First-principles data

DFT-r2SCAN predicts that Hf₂Al₄C₅ (space group R3̄m) has a rigidity modulus of 144 GPa and a Young's modulus E of 348 GPa. DFT-r2SCAN predicts that Cu₄TiSe₄ (space group P4̄3m) has a rigidity modulus of 32 GPa and a Young's modulus E of 83 GPa.